Calculated properties

[r2SCAN meta-GGA] CuSc2B4O10 in P21/c, at 300 K: frequency below which phonons contribute 50% of κL in 100 nm grains = 120 cm-1, frequency below which phonons contribute 90% of κL in 100 nm grains = 441 cm-1
[r²SCAN+U] silver zinc nickel fluoride AgZnNi2F8 in C2/m, calculated at 600 K: frequency below which phonons contribute 50% of κL in 100 nm grains = 79 cm-1, frequency below which phonons contribute 90% of κL in 100 nm grains = 220 cm-1
[r2SCAN meta-GGA] ScAl(BO3)2 in R-3, calculated at 600 K: frequency below which phonons contribute 50% of κL in 100 nm grains = 160 cm-1, frequency below which phonons contribute 90% of κL in 100 nm grains = 378 cm-1
[r2SCAN meta-GGA] Al4GeS7 in Pmn21, calculated at 300 K: frequency below which phonons contribute 50% of κL in 100 nm grains = 146 cm-1, frequency below which phonons contribute 90% of κL in 100 nm grains = 363 cm-1
[r2SCAN meta-GGA] ZnSeF in C2, at 300 K: frequency below which phonons contribute 50% of κL in 100 nm grains = 37 cm-1, frequency below which phonons contribute 90% of κL in 100 nm grains = 87 cm-1
[r²SCAN+rVV10] InPSeS3 in P1, calculated at 600 K: frequency below which phonons contribute 50% of κL in 100 nm grains = 38 cm-1, frequency below which phonons contribute 90% of κL in 100 nm grains = 62 cm-1
[r2SCAN meta-GGA] Sr2(CN2)Cl2 in C2/m, calculated at 600 K: frequency below which phonons contribute 50% of κL in 100 nm grains = 64 cm-1, frequency below which phonons contribute 90% of κL in 100 nm grains = 136 cm-1
[r²SCAN+rVV10] sulvanite Cu3NbTe4 in P-43m, at 600 K: frequency below which phonons contribute 50% of κL in 100 nm grains = 40 cm-1, frequency below which phonons contribute 90% of κL in 100 nm grains = 74 cm-1
[r2SCAN meta-GGA] Ba2ZnRhO6 in Fm-3m, at 300 K: frequency below which phonons contribute 50% of κL in 100 nm grains = 88 cm-1, frequency below which phonons contribute 90% of κL in 100 nm grains = 385 cm-1
[r2SCAN meta-GGA] BaMgB2O5 in P21/c, calculated at 300 K: frequency below which phonons contribute 50% of κL in 100 nm grains = 54 cm-1, frequency below which phonons contribute 90% of κL in 100 nm grains = 239 cm-1
[r2SCAN meta-GGA] CaAlAsO in P63mc, calculated at 600 K: frequency below which phonons contribute 50% of κL in 100 nm grains = 94 cm-1, frequency below which phonons contribute 90% of κL in 100 nm grains = 186 cm-1
[r2SCAN meta-GGA] calcium manganese tungsten nitride Ca2MnWN4 in Pmn21, calculated at 300 K: frequency below which phonons contribute 50% of κL in 100 nm grains = 71 cm-1, frequency below which phonons contribute 90% of κL in 100 nm grains = 182 cm-1
[r²SCAN+rVV10] Bi2Te3 in R3m, at 300 K: frequency below which phonons contribute 50% of κL in 100 nm grains = 31 cm-1, frequency below which phonons contribute 90% of κL in 100 nm grains = 102 cm-1
[r2SCAN meta-GGA] Eu(SeO3)Cl in Pnma, calculated at 300 K: frequency below which phonons contribute 50% of κL in 100 nm grains = 39 cm-1, frequency below which phonons contribute 90% of κL in 100 nm grains = 159 cm-1
[r²SCAN+rVV10] strontium selenogallate (SrGa2Se4) in Cccm, calculated at 300 K: frequency below which phonons contribute 50% of κL in 100 nm grains = 49 cm-1, frequency below which phonons contribute 90% of κL in 100 nm grains = 143 cm-1
[r2SCAN meta-GGA] strontium palladium oxide Sr2Pd3O8 in C2/m, calculated at 300 K: frequency below which phonons contribute 50% of κL in 100 nm grains = 85 cm-1, frequency below which phonons contribute 90% of κL in 100 nm grains = 230 cm-1